First-principles data

Compound; Symmetry; Case; Functional; Remark; Result
MgSnAs2; R3m; (11-20) surface, 8.6 Å film; GGA-PBEsol; -; surface electron affinity 4.54 eV
STeW; P-3m1, #164; ultrathin sheet, 5L; DFT-LDA; doubtful; surface electron affinity 4.98 eV
Ga3SSeTe; -; ultrathin sheet, +1.5% in-plane biaxial strain; GGA-PBEsol; -; electron affinity 4.20 eV
GaInMgO4 (11-20); R3m, #160; d_slab = 8.5 Å; DFT-LDA; -; surface electron affinity 4.66 eV